{"compound": "NaInUCl6", "space_group": "P-31c", "method": "r²SCAN+U", "magnetic moment [μB/atom]": 0.22}
{"compound": "UZrPN2", "space_group": "P3m1", "method": "r2SCAN meta-GGA", "magnetic moment [μB/atom]": 0.00}
{"compound": "UPtSn", "space_group": "P-62m", "system": "+1% [1-100] uniaxial strain", "method": "HSE06 hybrid DFT", "magnetic moment [μB/atom]": 1.04}
{"compound": "Cu3InO6", "space_group": "Cmmm", "method": "r²SCAN+U", "magnetic moment [μB/atom]": 0.00}
{"compound": "La3Fe2Ge4", "space_group": "C2/m", "system": "[100], [010] shear strain component = +3.6%", "method": "BEEF-vdW", "magnetic moment [μB/atom]": 0.13}
{"compound": "NaOsO3", "space_group": "Pnma", "method": "vdW-DF3-opt2", "remark": "in its own antiferromagnetic order", "magnetic moment [μB/atom]": 0.00}
{"compound": "Fe5O8", "space_group": "P21/c", "method": "r²SCAN+U", "magnetic moment [μB/atom]": 0.00}
{"compound": "Gd2SnO5", "space_group": "P21/c", "method": "r²SCAN+rVV10", "remark": "the magnetic order is undecided", "magnetic moment [μB/atom]": 0.00}